Y5Cu4In (P4/mmm); DFT (r2SCAN); shear modulus of elasticity 35.3 GPa; elastic modulus 91.0 GPa; ν 0.29; theoretical density 6.16 g/cm3; incompressibility K 71.9 GPa; universal elastic anisotropy (A_U) 0.06
Li2Al2Si3O10·2H2O (Fdd2); DFT (r2SCAN); 44 component of the elastic stiffness tensor in Voigt notation 16.3 GPa; 55 component of the elastic stiffness tensor in Voigt notation 19.2 GPa; 66 component of the elastic stiffness tensor in Voigt notation 54.4 GPa
monoclinic InNbO4(110)/cubic GeTe(110) stack; r2SCAN+rVV10; interfacial work of separation 0.599 J m-2; smallest cross-interface atomic separation 1.87 Å; potential step due to the interface dipole -0.236 eV
α-bismuth trioxide, on the r2SCAN structure; G0W0@r2SCAN; calculated VBM–CBM gap 3.58 eV; vs experiment: band gap 2.8 eV (approximate)
ZrAgPb (No. 139); DFT (PBEsol); D(E) averaged from about 0.2 eV below to about 0.2 eV above E_F 0.347 states/eV per atom
ordered Mg0.5Hg0.5SiAs2 (No. 82), at 300 K; DFT (r2SCAN); phonon thermal conductivity 3.6 W/m·K; isotopically pure κ_ph 3.6 W/m·K; κ_L at 100 nm grain size 1.9 W/m·K; phonon thermal diffusivity D_ph 2.2 mm²/s; volumetric specific heat at constant volume 1.58 MJ/(m³ K); heat-capacity-weighted anharmonic linewidth-to-frequency ratio in percent 1.4
PdCuSi (No. 129); DFT (r2SCAN); unscreened Drude ħω_p 6.06 eV; minimum unscreened ħω_p over polarizations 5.87 eV; energy of the lowest plasmon mode 17.50 eV; plasmonic quality factor −ε_1/ε_2 at 633 nm 0.67; total solar absorptance of an opaque surface 33 %; T_vis of a 10 nm film 36 %
Sr2GeAsN (P21/m); DFT (r2SCAN); Ge 4s electron count per atom (filled states) 1.5; occupied Ge 4s band center relative to the valence band maximum -8.30 eV; Ge 4p electron count per atom (filled states) 2.4; occupied Ge 4p band center relative to the valence band maximum -3.58 eV; As 4s electron count per atom (filled states) 1.7; occupied As 4s band center relative to the valence band maximum -10.76 eV
K2CdSi (No. 63); MVS; hole eff. mass (directional harmonic avg.) 0.898 m_e
nickel manganite (NiMn2O4) (No. 74); r2SCAN+U shifted to the HSE06 gap; long-wavelength refractive index 2.58; high-frequency dielectric constant ε_∞ 6.65; n(589 nm) 3.15; long-wavelength birefringence 0.057; birefringence at 589 nm 0.777; energy at which direct absorption first reaches 1 per micrometre 1.76 eV
ZnMnO2 (Pna21); r2SCAN+U; net spin moment 0.00 μ_B/atom
WSi2N4/Bi2Se3 van der Waals heterostructure; r2SCAN+rVV10 (remark: unreliable, as it has next to no gap); interfacial binding energy (E_b) 16.09 meV/Å²; interface dipole barrier -0.128 eV
PtNiSe4 (No. 10), on the lattice of PtNiS4; r2SCAN+rVV10; D(E) averaged from about 0.2 eV below to about 0.2 eV above E_F 0.441 states/eV per atom
Ge2SiAs (No. 166), temperature: 300; r2SCAN+D4; lattice thermal conductivity along [001] at 300 K obtained by solving the BTE with r2SCAN force constants 4.42 W/m·K
CaZnO2 (Pna21); DFT (r2SCAN); effective hole mass along the crystallographic c axis 3.9 m_e; m_h* (∥ a) 7.2 m_e; m*_h,b 7.6 m_e
C16H16O3 (P-1); r2SCAN+rVV10; Pugh's ratio B/G 2.13; longitudinal elastic wave velocity (v_l) 3.67 km s⁻¹; S-wave velocity V_S 1.97 km s⁻¹; Debye-averaged speed of sound 2.20 km s⁻¹; Debye temperature (Θ_D) 315 K; lower limit of lattice thermal conductivity 0.98 W/m·K